First-principles data

* Mg₂ZnTeO₆ (R3): r²SCAN one-dimensional r.m.s. amplitude of vibration of magnesium atoms at 0 K 0.049 Å, one-dimensional r.m.s. amplitude of vibration of zinc atoms at 0 K 0.043 Å, one-dimensional r.m.s. amplitude of vibration of tellurium atoms at 0 K 0.028 Å, one-dimensional r.m.s. amplitude of vibration of oxygen atoms at 0 K 0.053 Å
* FeSb₂ (iron diantimonide) (Pnnm): r²SCAN one-dimensional r.m.s. amplitude of vibration of iron atoms at 0 K 0.040 Å, one-dimensional r.m.s. amplitude of vibration of antimony atoms at 0 K 0.035 Å
* NdZnAsO (P4/nmm): r²SCAN one-dimensional r.m.s. amplitude of vibration of neodymium atoms at 0 K 0.033 Å, one-dimensional r.m.s. amplitude of vibration of zinc atoms at 0 K 0.048 Å, one-dimensional r.m.s. amplitude of vibration of arsenic atoms at 0 K 0.042 Å, one-dimensional r.m.s. amplitude of vibration of oxygen atoms at 0 K 0.054 Å
* BiS2 (C2/m): r2SCAN+rVV10 one-dimensional r.m.s. amplitude of vibration of bismuth atoms at 0 K 0.038 Å, one-dimensional r.m.s. amplitude of vibration of sulfur atoms at 0 K 0.054 Å
* SrMg₂Ga₂N₄ (Cm): r²SCAN one-dimensional r.m.s. amplitude of vibration of strontium atoms at 0 K 0.042 Å, one-dimensional r.m.s. amplitude of vibration of magnesium atoms at 0 K 0.049 Å, one-dimensional r.m.s. amplitude of vibration of gallium atoms at 0 K 0.036 Å, one-dimensional r.m.s. amplitude of vibration of nitrogen atoms at 0 K 0.054 Å
* Lu₆RuO₁₂ (R3̄): r²SCAN one-dimensional r.m.s. amplitude of vibration of lutetium atoms at 0 K 0.030 Å, one-dimensional r.m.s. amplitude of vibration of ruthenium atoms at 0 K 0.030 Å, one-dimensional r.m.s. amplitude of vibration of oxygen atoms at 0 K 0.055 Å
* AcOCl (P4/nmm): r²SCAN one-dimensional r.m.s. amplitude of vibration of actinium atoms at 0 K 0.029 Å, one-dimensional r.m.s. amplitude of vibration of oxygen atoms at 0 K 0.057 Å, one-dimensional r.m.s. amplitude of vibration of chlorine atoms at 0 K 0.059 Å
* SnGe₃O₈ (Immm): r²SCAN one-dimensional r.m.s. amplitude of vibration of tin atoms at 0 K 0.028 Å, one-dimensional r.m.s. amplitude of vibration of germanium atoms at 0 K 0.033 Å, one-dimensional r.m.s. amplitude of vibration of oxygen atoms at 0 K 0.050 Å
* TbCu3Fe4O12 (Im-3): r2SCAN+U one-dimensional r.m.s. amplitude of vibration of terbium atoms at 0 K 0.035 Å, one-dimensional r.m.s. amplitude of vibration of copper atoms at 0 K 0.036 Å, one-dimensional r.m.s. amplitude of vibration of iron atoms at 0 K 0.038 Å, one-dimensional r.m.s. amplitude of vibration of oxygen atoms at 0 K 0.054 Å
* C₂H₃BF₄LiN (P2₁/c): r2SCAN+rVV10 one-dimensional r.m.s. amplitude of vibration of lithium atoms at 0 K 0.091 Å, one-dimensional r.m.s. amplitude of vibration of boron atoms at 0 K 0.067 Å, one-dimensional r.m.s. amplitude of vibration of carbon atoms at 0 K 0.083 Å, one-dimensional r.m.s. amplitude of vibration of nitrogen atoms at 0 K 0.090 Å, one-dimensional r.m.s. amplitude of vibration of hydrogen atoms at 0 K 0.179 Å, one-dimensional r.m.s. amplitude of vibration of fluorine atoms at 0 K 0.082 Å
* RbHoO₂ (R3̄m): r²SCAN one-dimensional r.m.s. amplitude of vibration of rubidium atoms at 0 K 0.046 Å, one-dimensional r.m.s. amplitude of vibration of holmium atoms at 0 K 0.030 Å, one-dimensional r.m.s. amplitude of vibration of oxygen atoms at 0 K 0.057 Å
* TaRhGe (Pnma): r²SCAN one-dimensional r.m.s. amplitude of vibration of tantalum atoms at 0 K 0.030 Å, one-dimensional r.m.s. amplitude of vibration of rhodium atoms at 0 K 0.033 Å, one-dimensional r.m.s. amplitude of vibration of germanium atoms at 0 K 0.035 Å